Simulation summary

a-HfO2, S_{O}, mean over sites; HSE (remark: this method failed its lab check; a learned potential made the glass); Anderson effective correlation energy U for the +1 charge state -1.63 eV
a-La2O3, Pt_{La}, mean over sites; HSE (remark: this method failed its lab check; a learned potential made the glass); Anderson effective correlation energy U for the 0 charge state -0.04 eV; Anderson effective correlation energy U for the -1 charge state 1.47 eV; Anderson effective correlation energy U for the -2 charge state -0.82 eV
a-Al3NO3, O_{i}, mean over sites; HSE (remark: this method failed its lab check in oxides; a learned potential made the glass; only 2 of 6 sites gave a value); Anderson effective correlation energy U for the -1 charge state -0.74 eV
amorphous ZrO2, Nb on Zr's site, mean over sites; HSE (remark: this method failed its lab check; a learned potential made the glass); Anderson effective correlation energy U for the 0 charge state 0.73 eV
a-Zr2Al2O7, Nb_{Zr}, mean over sites; HSE (remark: this method failed its lab check; a learned potential made the glass); Anderson effective correlation energy U for the 0 charge state 0.80 eV
amorphous Al2O3, interstitial Mg, mean over sites; HSE (remark: this method failed its lab check; a learned potential made the glass); Anderson effective correlation energy U for the +1 charge state -0.63 eV
amorphous Si3N4, W on Si's site, mean over sites; HSE (remark: this method failed its lab check in oxides; a learned potential made the glass); Anderson effective correlation energy U for the +1 charge state 1.12 eV; Anderson effective correlation energy U for the 0 charge state 0.85 eV
a-Sc2O3, Al_{i}, mean over sites; HSE (remark: this method failed its lab check; a learned potential made the glass; only 2 of 5 sites gave a value); Anderson effective correlation energy U for the +2 charge state -1.17 eV
amorphous HfAl2O5, interstitial Al, mean over sites; HSE (remark: this method failed its lab check; a learned potential made the glass); Anderson effective correlation energy U for the +2 charge state -0.38 eV